r²SCAN predicts that Ti4AlCN2 [P63/mmc, hexagonal] (remark: metallic, and in good metals electrons carry most of the heat) has a κ_e (Wiedemann–Franz, 300 K) of 7.6 W/m-K, a K/G of 1.30, a v_l of 9.40 km s⁻¹, a transverse acoustic velocity of 5.79 km s⁻¹, an average sound speed v_avg of 6.39 km s⁻¹, a Debye temperature (Θ_D) of 844 K and a minimum phonon thermal conductivity of 2.3 W/m-K.
r²SCAN gives PdAl2 [Fm-3m, cubic] (at 300 K) (remark: metallic, and in good metals electrons carry most of the heat; the lattice part leaves out scattering by electrons, so may be too high) a κ_e (Wiedemann–Franz, 300 K) of 120 W/m-K, a κ_ph of 12 W/m-K, an isotopically pure κ_ph of 12 W/m-K, a phonon thermal conductivity for a grain size of 100 nm of 7.3 W/m-K, a phonon thermal diffusivity D_ph of 5.4 mm²/s, a C_V/V of 2.21 MJ/(m³ K) and a heat-capacity-weighted relative anharmonic linewidth (% of phonon frequency) of 1.3.